{"compound": "KNi2AlO6", "space_group": "P-31m", "method": "r2SCAN+U", "total spin moment [μB per formula unit]": 0.00}
{"compound": "Hf4CoGe", "space_group": "P4/mcc", "method": "r²SCAN", "remark": "the magnetic order is undecided", "total spin moment [μB per formula unit]": 0.08}
{"compound": "In2GaAlN4", "space_group": "R3m", "method": "r2SCAN+rVV10", "total spin moment [μB per formula unit]": 0.00}
{"compound": "Pt3In4", "space_group": "R-3m", "method": "r²SCAN", "total spin moment [μB per formula unit]": 0.00}
{"compound": "BaMgGe", "space_group": "P4/nmm", "method": "r2SCAN+rVV10", "total spin moment [μB per formula unit]": 0.00}
{"compound": "Pb4Zr3TeO13", "space_group": "R3m", "method": "r2SCAN+rVV10", "total spin moment [μB per formula unit]": 0.00}
{"compound": "Ba3Sn3O8(OH)2", "space_group": "Pm", "method": "r2SCAN+rVV10", "total spin moment [μB per formula unit]": 0.00}
{"compound": "LiAlSe2", "space_group": "Pna2_1", "method": "r2SCAN+rVV10", "total spin moment [μB per formula unit]": 0.00}